crystal, symmetry, functional, result
hexagonal lithium chloride (LiCl), P63mc, DFT (r2SCAN), unit cell volume 81.80 Å³; number of formula units Z 2
MgZn2O3, Immm, PET-OMat-S (machine-learned potential), cell volume V (Z = 2) 120.3 Å³; volume per atom 10.03 Å³
orthorhombic La4Cu5As8 (lanthanum copper arsenide), Amm2, DFT (r2SCAN), cell volume 683.7 Å³; number of formula units Z 2; volume per atom 20.11 Å³
monoclinic VLaI5O16, P21/c, r2SCAN0, volume of the conventional unit cell (92 atoms) 1408 Å³
tetragonal IrLaGeSi2, I4mm, DFT (r2SCAN), cell volume V 187.7 Å³; number of formula units Z 2
In3AlAs3Bi, R3m, DFT (r2SCAN), unit cell volume (hexagonal axes) 703.1 Å³; number of atoms in the cell 24; volume per atom 29.30 Å³
tetragonal intermetallic MoCo2Pt, P4/mmm, DFT (r2SCAN), unit cell volume (4 atoms) 51.71 Å³
monoclinic Sr2CaGa2As4 (strontium calcium gallium arsenide), C2/m, MACE-MPA-0 (machine-learned potential), unit cell volume (18 atoms) 462.8 Å³
hexagonal intermetallic MnGa2Al6, P-62m, r2SCAN+rVV10, cell volume (Z = 1) 137.6 Å³; volume per atom 15.29 Å³
TaWS2Se2, P-6m2, DFT-LDA, unit-cell volume (6 atoms) 113.1 Å³
MgTa2O3N2, Cmcm, DFT (r2SCAN), cell volume (Z = 4) 400.6 Å³
hexagonal W3N (tungsten nitride), P6322, DFT (PBEsol), unit cell volume (Z = 2) 104.5 Å³